Calculated properties

At the DFT-r2SCAN level, PaPt3Ge [P4/nmm] shows a cell volume (Z = 2) of 185.3 Å³. According to DFT-PBEsol, alpha2-Ti<sub>3</sub>Ga has a cell volume of 125.9 Å³ and a number of formula units Z of 2. At the SevenNet-0 (machine-learned potential) level, Cs2LiLuI6 [I4/mmm] shows a cell volume (Z = 2) of 858.7 Å³. At the DFT-r2SCAN level, orthorhombic Sc<sub>2</sub>ZnAl<sub>3</sub> [Fmmm] shows a cell volume of 862.1 Å³ and a number of formula units Z of 8. At the DFT-PBE level, Zn3SSeTe [Imm2] shows a cell volume (Z = 2) of 290.6 Å³. According to DFT-PBEsol, tetragonal sodium peroxide (NaO) [P4<sub>2</sub>/mnm] has a cell volume of 120.8 Å³, a number of atoms in the cell of 8 and a volume per atom of 15.10 Å³. According to DFT-r2SCAN, cubic InNbO<sub>3</sub> [Fd-3m] has a cell volume of 1184 Å³ and a number of atoms in the cell of 80. At the PET-MAD-S 1.6 (machine-learned potential) level, hexagonal Ti<sub>2</sub>PtPdGa<sub>2</sub> [P-6m2] shows a cell volume (6 atoms) of 90.84 Å³. At the rev-vdW-DF2 level, tetragonal PbCr<sub>2</sub>GeO<sub>6</sub> [P4mm] shows a cell volume of 124.9 Å³ and a number of formula units Z of 1. According to DFT-PBEsol, monoclinic La<sub>2</sub>RuRh<sub>3</sub>Si<sub>2</sub>P<sub>2</sub> [C2] has a cell volume (20 atoms) of 334.8 Å³. According to PET-MAD-S 1.6 (machine-learned potential), Ta [Im-3m] has a cell volume of 36.27 Å³, a number of atoms in the cell of 2 and a volume per atom of 18.13 Å³. At the DFT-r2SCAN level, hexagonal Nd<sub>2</sub>IrP<sub>2</sub> [P6<sub>3</sub>/mmc] shows a cell volume of 222.9 Å³ and a number of formula units Z of 2. According to PBE+D3(BJ), hexagonal AlBNSb [P-6m2] has a cell volume (Z = 1) of 70.68 Å³. At the optPBE-vdW level, trigonal Ge<sub>2</sub>SiC [P3m1] shows a cell volume of 134.5 Å³, a number of formula units Z of 2 and a volume per atom of 16.81 Å³. At the DFT-PBEsol level, tetragonal SrAg<sub>2</sub>F<sub>8</sub> [I422] shows a cell volume (22 atoms) of 350.7 Å³ and a volume per atom of 15.94 Å³. According to HSEsol+SOC, cubic cobalt phosphoselenide (CoPSe) [P2<sub>1</sub>3] has a cell volume (12 atoms) of 167.1 Å³.